Computed values

cubic Yb<sub>4</sub>Rh<sub>7</sub>Sb<sub>6</sub> (#229); DFT-r2SCAN; unscreened plasma frequency 1.94 eV; rms band velocity at the Fermi level 1.30 ×10⁵ m/s; figure of merit ρ<sub>0λ</sub> 24.2 ×10⁻¹⁶ Ω m²; charge-current spin polarization P<sub>j</sub> 19 %
ScGe<sub>2</sub>(021)/cubic ZnS(110) stack, lattice match 2; r2SCAN+rVV10 (remark: this method failed a lab check: work of separation); work of separation 0.980 J/m2
Nd2USe5 (neodymium uranium selenide) (Pnma); r2SCAN+rVV10 shifted to the HSE06 gap (remark: 4f levels left out); computed excess of the optical onset over the energy gap 0.04 eV; photon energy at which the direct absorption coefficient reaches 10 μm⁻¹ 2.75 eV; absorption coefficient at 589 nm from direct transitions 4.2 per μm; ideal solar cell efficiency for a 0.5 μm thick absorber with direct absorption only 28.4 %
orthorhombic PtSnS (#29); r2SCAN+rVV10; D<sub>calc</sub> 9.94 g cm⁻³; decomposition energy (negative if stable) -114 meV per atom; cohesive energy 4.90 eV atom⁻¹; vs experiment: PtSnS (orthorhombic): density 10.06 g/cm³ (X-ray density)
Nb2Ni3Ga (P63/mmc); DFT-r2SCAN; nearest-neighbour Ni–Ni distance 2.38 Å; distance between the nearest nickel and gallium atoms 2.42 Å; distance between the nearest niobium and nickel atoms 2.80 Å
rhombohedral SrMo(BO<sub>3</sub>)<sub>2</sub> (#148); r2SCAN+U (remark: without LO-TO splitting); highest-frequency Γ mode without LO–TO splitting 1200 1/cm
tetragonal ordered CdSn<sub>0.5</sub>Si<sub>0.5</sub>As<sub>2</sub> (#121), T/K = 300; r2SCAN+rVV10; median mean free path of heat-carrying phonons 85 nm; median v<sub>g</sub> (heat carriers) 1.9 km/s; median relaxation time of heat-carrying phonons 45 ps
tetragonal NaBiWMoO<sub>8</sub> (#82); DFT-r2SCAN; Bi 6s orbital occupancy per atom 1.8; centroid of the occupied Bi 6s PDOS (E<sub>VBM</sub> = 0) -7.98 eV; Bi 6p orbital occupancy per atom 1.1; centroid of the occupied Bi 6p PDOS (E<sub>VBM</sub> = 0) -4.32 eV; W 5d orbital occupancy per atom 3.1; centroid of the occupied W 5d PDOS (E<sub>VBM</sub> = 0) -4.19 eV
Ba6Ag5 (Immm); DFT-r2SCAN; distance between the nearest barium and silver atoms 3.50 Å
Sc4PdAgGa2 (R-3m); DFT-r2SCAN; mean atoms-in-molecules (AIM) basin volume for Sc 11.8 Å³; mean atoms-in-molecules (AIM) basin volume for Pd 26.9 Å³; mean atoms-in-molecules (AIM) basin volume for Ag 25.6 Å³; mean atoms-in-molecules (AIM) basin volume for Ga 25.8 Å³
orthorhombic MgZnHfO<sub>4</sub> (#74), T/K = 300; DFT-r2SCAN; a-axis lattice thermal conductivity of a single 100 nm grain 5.6 W m⁻¹ K⁻¹; lattice contribution to the thermal conductivity along b within one grain of size 100 nm 7.7 W m⁻¹ K⁻¹; intragranular κ<sub>lat</sub> along the c axis (grain size 100 nm) 4.6 W m⁻¹ K⁻¹
monoclinic BaPt(PO<sub>4</sub>)<sub>2</sub> (#12); DFT-r2SCAN; electron polaron coupling constant α 4.85; conduction-band polaron binding energy 230 meV; mean longitudinal optical phonon energy 44 meV
Ti2FeGa2 (I41/amd); DFT-r2SCAN; site-averaged Fe spin moment m<sub>s</sub> in atom-centred spheres 0.74 Bohr magnetons
triclinic Sr<sub>4</sub>PtZr<sub>3</sub>O<sub>12</sub> (#2); DFT-r2SCAN; C11 270 GPa; C12 131 GPa; C13 104 GPa; C22 261 GPa; C23 94.1 GPa; C33 312 GPa
triclinic SrB<sub>4</sub>O<sub>6</sub>F<sub>2</sub> (#2), holes; HSE06 with spin–orbit coupling (remark: The holes are so heavy that they may hop rather than move in bands, which the calculation assumes); maximum S²σ/τ at 300 K 7.7 ×10¹⁰ W/(m K² s); maximum S²σ/τ at 600 K 6.4 ×10¹⁰ W/(m K² s); maximum S²σ/τ at 900 K 6.1 ×10¹⁰ W/(m K² s)
orthorhombic Sr<sub>2</sub>BN<sub>2</sub>H (#62); DFT-r2SCAN; conduction-band effective mass along a 1.0 m₀; effective electron mass in the b direction 1.5 m₀; electron mass parallel to the c-axis 1.6 m₀
tetragonal La<sub>6</sub>Fe<sub>13</sub>Sn (#140); DFT-r2SCAN; Sn 5s orbital occupancy per atom 1.4; band center ε_5s − E<sub>F</sub> of occupied Sn states -7.15 eV; Sn 5p orbital occupancy per atom 3.0; band center ε_5p − E<sub>F</sub> of occupied Sn states -1.76 eV
ZrTi2S (Pnma); DFT-r2SCAN; unscreened plasma frequency 2.14 eV; rms band velocity at the Fermi level 2.39 ×10⁵ m/s; figure of merit ρ<sub>0λ</sub> 27.1 ×10⁻¹⁶ Ω m²; lowest plasma frequency ω<sub>p</sub> 2.10 eV; maximum Drude plasma frequency 2.20 eV; ρλ product along the best axis 26.0 ×10⁻¹⁶ Ω m²
tetragonal HfZrZnIn (#139); DFT-HSE06; lowest zone-centre optic mode frequency (negative when imaginary) 71.63 1/cm
monoclinic lanthanum monosilicate, Si 2p3/2 core electrons; DFT-HSE06; E<sub>B</sub> measured from E<sub>VBM</sub> 98.11 eV
spinel Y<sub>2</sub>MgS<sub>4</sub> (#227), magnesium-on-yttrium antisite; r2SCAN with HSE06 band edges; ZPL of the conduction-band-to-defect transition (initial charge state 0) 2.13 eV; relaxation energy E<sub>rel</sub> (electron capture, initial charge 0) 0.78 eV; avg. phonon energy (e⁻ capture at q = 0) 26 meV; lower-bound Huang-Rhys factor for capture of an electron by the defect with charge 0 30.5; classical energy barrier to non-radiative electron capture by the defect in charge state 0 0.58 eV; emission peak energy for radiative electron capture in charge state 0 1.35 eV
trigonal ZnInSbF<sub>6</sub> (#143); r2SCAN+rVV10; C11 59.7 GPa; C12 47.4 GPa; C13 12.7 GPa; C33 9.9 GPa; C44 14.8 GPa; C14 -2.7 GPa
tetragonal Ba<sub>3</sub>SnCl<sub>8</sub> (#139); r2SCAN+rVV10; electron effective mass in the ab plane 0.74 m₀; electron mass parallel to the c-axis 46 m₀
cubic ordered Cd<sub>0.25</sub>Zn<sub>0.75</sub>Se (#215), substitutional fluorine impurity at the selenium site, growth conditions giving the lowest defect formation energy; r2SCAN with HSE06 band edges; formation energy with the Fermi level at midgap 0.90 eV